Compound; Symmetry; Functional; Valence spin splitting [meV]; Valence spin splitting coefficient α [eV Å]; Conduction spin splitting [meV]; Conduction spin splitting coefficient α [eV Å]
Pb2Mg(BO3)2; #12; r²SCAN + SOC; 0.00; 0.00; 0.00; 0.00